First-principles data

| Compound | Space group | Case | Functional | Average isomer shift relative to Ir metal [mm/s] |
|---|---|---|---|---|
| La6CoIr2Au | R3 | recoil-free γ-ray resonance absorption by iridium-193 | DFT (r2SCAN) | 3.55 |